Simulation summary

crystal, space group, system, theory, remark, result
Cr3Mn2N, P41, -, r²SCAN, -, average QTAIM charge of Cr 0.67 e; average QTAIM charge of Mn -0.20 e; average QTAIM charge of N -1.61 e
monoclinic VPtS₃Se, Pm, -, vdW-DF-cx, "doubtful: the cells may differ in a second way, such as a distortion that only some of them made, so their differences needn't come from the stated change", theoretical energy band gap 0.00 eV
orthorhombic Np₃(SH)S₅, Cmc2₁, -, r²SCAN, -, formation energy per atom -1.63 eV per atom
triclinic La₅Mo₂O₁₂, P1, -, r²SCAN+U shifted to the HSE06 gap, -, theoretical absorption threshold measured from the band-gap energy 0.12 eV; direct absorption onset at α = 10 μm⁻¹ 3.51 eV; α at 589 nm (direct transitions only) 1.4 per μm; ideal solar cell efficiency for a 0.5 μm thick absorber with direct absorption only 12.3 %
rhombohedral ordered BaSe₀.₅S₀.₅, R3̄m, "fluorine-for-selenium substitution (F_Se), in the growth that favours it most", r²SCAN+rVV10 with HSE06 band edges, further charges may be stable, formation energy in the +1 charge state with the Fermi level at the valence band maximum -2.05 eV; formation energy in the 0 charge state with the Fermi level at the valence band maximum 0.81 eV
rhombohedral Al₄B₆O₁₅, R3, "boron-on-aluminum antisite (B_Al), site 3a at 0 0 0, in the growth that favours it most", r²SCAN with HSE06 band edges, -, formation energy in the 0 charge state with the Fermi level at the valence band maximum 2.31 eV; formation energy in the -1 charge state with the Fermi level at the valence band maximum 8.22 eV; formation energy in the -2 charge state with the Fermi level at the valence band maximum 14.89 eV
triclinic CaSb₃, P1̄, -, r²SCAN+rVV10, -, real part of the dielectric constant at a wavelength of 633 nm 14; absorptive part ε2 of the complex permittivity for 633 nm light 28
W(110)/Nb₂O₅(110) interface, -, -, r²SCAN+rVV10, this method failed a lab check: a work of adhesion's change between two substrates, interfacial cleavage energy 1.77 J/m^2; W_adh (upper limit 2 × metal surface energy) 1.77 J/m^2; Young contact angle θY 123 °